First-principles data

According to DFT-r2SCAN, the (100) surface of LaMn4Al8 (I4/mmm) (ending in Al over Al and 4 Mn and, on the other side, ending in LaAl4 over Al) has a mean surface energy of 1.41 J/m² and a mean tensile surface stress averaged over directions of 0.4 N/m.
At the DFT-r2SCAN level, monoclinic perovskite bismuth manganese trioxide(001) surface (#15) (half a plane of O termination above BiO and, on the other side, half a plane of O termination above Mn) shows a mean surface energy of 1.12 J/m² and a mean tensile surface stress averaged over directions of 0.6 N/m.
According to DFT-r2SCAN, Sc2RuInC(001) surface (#123) (RuIn termination above Sc2C and, on the other side, Sc2C termination above RuIn) has a mean surface energy of 1.78 J/m² and a mean tensile surface stress averaged over directions of 1.5 N/m.
According to DFT-r2SCAN, MgMo2Si2(110) surface (#127) (2 Mg termination above Mo and, on the other side, Mo termination above Si) has a mean surface energy of 2.24 J/m² and a mean tensile surface stress averaged over directions of 2.1 N/m.
According to DFT-r2SCAN, Ti4CoBi2(110) surface (#140) (2 Ti termination above Bi and, on the other side, 2 Bi termination above 2 Ti) has a mean surface energy of 0.94 J/m² and a mean tensile surface stress averaged over directions of 0.8 N/m.
According to DFT-r2SCAN, RhSn4(10-11) surface (#152) (half a plane of Sn termination above 2 Sn and, on the other side, half a plane of Sn termination above 4 Sn) has a mean surface energy of 0.70 J/m² and a mean tensile surface stress averaged over directions of 1.1 N/m.
According to r2SCAN+rVV10, SrIn2Se4(010) surface (#70) (half a plane of Sr termination above Se, In2Se2, Se and Sr) has a mean surface energy of 0.57 J/m², a filled surface states above valence top of 0.44 eV and a mean tensile surface stress averaged over directions of -0.2 N/m.
At the DFT-r2SCAN level, Fe3CoSi4(11-20) surface (#146) (Si termination above FeSi and, on the other side, Si termination above CoSi) shows a mean surface energy of 2.18 J/m² and a mean tensile surface stress averaged over directions of 1.8 N/m.
According to DFT-r2SCAN, the (001) surface of BaFe2IrO6(O2) (#2) (O termination above FeO and, on the other side, O termination above Ba) has a mean surface energy of 0.78 J/m² and a mean tensile surface stress averaged over directions of 0.1 N/m.
According to DFT-r2SCAN, YAlSi(001) surface (#63) (YSi termination above Al and, on the other side, Al termination above YSi) has a mean surface energy of 1.26 J/m² and a mean tensile surface stress averaged over directions of 1.1 N/m.
At the DFT-r2SCAN level, HfMn6Sn6(10-10) surface (#191) (half a plane of Sn termination above 4 Mn and, on the other side, half a plane of Sn termination above HfMn2Sn2) shows a mean surface energy of 1.09 J/m² and a mean tensile surface stress averaged over directions of 1.0 N/m.
According to DFT-r2SCAN, the (011) surface of Ba6Mg7F26 (Immm) (ending in Ba (out of BaF2) over 2 F and, on the other side, ending in 2 F (out of BaF2) over 2 Mg) has a mean surface energy of 0.69 J/m², a filled surface states above valence top of 0.33 eV and a mean tensile surface stress averaged over directions of 0.1 N/m.
According to DFT-r2SCAN, Ce3Tl5(110) surface (#63) (Ce termination above 2 Tl and, on the other side, 2 Tl termination above 2 Ce) has a mean surface energy of 0.89 J/m² and a mean tensile surface stress averaged over directions of 0.5 N/m.
At the DFT-r2SCAN level, the (100) surface of LaB6 (Pm-3m) (ending in La over B and, on the other side, ending in B over 4 B) shows a mean surface energy of 2.67 J/m² and a mean tensile surface stress averaged over directions of -1.3 N/m.
At the r2SCAN+rVV10 level, the (001) surface of Ba10Bi4O3 (I4/mmm) (ending in Ba2O over BaBi and, on the other side, ending in BaBi over Ba2O) shows a mean surface energy of 0.43 J/m² and a mean tensile surface stress averaged over directions of 1.3 N/m.
According to DFT-r2SCAN, ScB4(110) surface (#127) (B termination above 2 B and, on the other side, Sc2B2 termination above B) has a mean surface energy of 2.59 J/m² and a mean tensile surface stress averaged over directions of 0.2 N/m.
At the DFT-r2SCAN level, the (010) surface of Cu2CdGeSe3S (Cm) (ending in CuSe over CuSe and, on the other side, ending in CdGeSeS over CuSe) shows a mean surface energy of 0.51 J/m² and a mean tensile surface stress averaged over directions of 0.6 N/m.
According to DFT-r2SCAN, the (101) surface of LaAg2Si2 (I4/mmm) (ending in Ag over Si and, on the other side, ending in La over Ag) has a mean surface energy of 1.36 J/m² and a mean tensile surface stress averaged over directions of 0.8 N/m.
According to DFT-r2SCAN, the (101) surface of CrMn2GeC (I4/mcm) (ending in half a plane of C over Mn) has a mean surface energy of 1.75 J/m² and a mean tensile surface stress averaged over directions of 0.0 N/m.
At the DFT-r2SCAN level, Hf2ZrAl(100) surface (#123) (HfZr termination above HfAl and, on the other side, HfAl termination above HfZr) shows a mean surface energy of 1.93 J/m² and a mean tensile surface stress averaged over directions of 2.2 N/m.
According to DFT-r2SCAN, Ti8CN4(10-11) surface (#166) (2 N termination above 4 Ti and, on the other side, 4 Ti termination above CN2) has a mean surface energy of 2.99 J/m² and a mean tensile surface stress averaged over directions of 0.0 N/m.
At the DFT-r2SCAN level, C15 NdPt2(111) surface (Pt termination above Nd and, on the other side, Nd termination above 3 Pt) shows a mean surface energy of 1.65 J/m² and a mean tensile surface stress averaged over directions of 2.8 N/m.
At the DFT-r2SCAN level, Gd3Y13O24(001) surface (#5) (Gd3YO6 termination above YO2 and, on the other side, YO2 termination above Y2O) shows a mean surface energy of 1.31 J/m², a filled surface states above valence top of 0.42 eV, an empty surface states below conduction bottom of 0.79 eV and a mean tensile surface stress averaged over directions of 0.3 N/m.
At the DFT-r2SCAN level, kesterite copper zinc tin selenide(101) surface (#82) (half a plane of Cu termination above Se and Zn and, on the other side, half a plane of Cu termination above Se and Cu) shows a mean surface energy of 0.46 J/m² and a mean tensile surface stress averaged over directions of -0.2 N/m.
At the DFT-r2SCAN level, MnCo4Al5(100) surface (#123) (MnCo4 termination above 5 Al and, on the other side, 5 Al termination above MnCo4) shows a mean surface energy of 2.58 J/m² and a mean tensile surface stress averaged over directions of 2.2 N/m.
At the DFT-r2SCAN level, NaLi3Ge2(001) surface (#62) (Li termination above Li and, on the other side, Na termination above Ge) shows a mean surface energy of 0.70 J/m² and a mean tensile surface stress averaged over directions of 0.1 N/m.
According to DFT-r2SCAN, NbRhIr2(001) surface (#123) (NbRh termination above 2 Ir and, on the other side, 2 Ir termination above NbRh) has a mean surface energy of 3.24 J/m² and a mean tensile surface stress averaged over directions of 3.0 N/m.
At the r2SCAN+rVV10 level, Cu2CdGeTe2Se2(001) surface (#42) (half a plane of Cu termination above 2 Se and, on the other side, half a plane of Cu termination above 2 Te) shows a mean surface energy of 0.45 J/m² and a mean tensile surface stress averaged over directions of 0.1 N/m.
According to DFT-r2SCAN, MnAu4(101) surface (#87) (Au termination above Au, Au and Au and, on the other side, Mn termination above Au) has a mean surface energy of 1.21 J/m² and a mean tensile surface stress averaged over directions of 1.0 N/m.
At the r2SCAN+rVV10 level, La2AlSb4(100) surface (#115) (LaAlSb2 termination above LaSb2 and, on the other side, LaSb2 termination above LaAlSb2) shows a mean surface energy of 0.94 J/m² and a mean tensile surface stress averaged over directions of 1.1 N/m.
According to DFT-r2SCAN, ScHf4N5(10-11) surface (#166) (N termination above N, Hf, Hf, N and Sc and, on the other side, N termination above Hf, Hf, N and Sc) has a mean surface energy of 2.51 J/m² and a mean tensile surface stress averaged over directions of 0.3 N/m.
According to r2SCAN+rVV10, Ba7SrPd3(11-1) surface (#8) (2 Ba termination above Pd, 2 Ba and 2 Ba and, on the other side, Sr termination above Ba) has a mean surface energy of 0.46 J/m² and a mean tensile surface stress averaged over directions of 0.1 N/m.